DFT results

Crystal	Space group	Functional	Bulk modulus B [GPa]
Sn2GeSiO8	Cmmm	PET-MAD-S 1.6+D3(BJ) (machine-learned potential)	242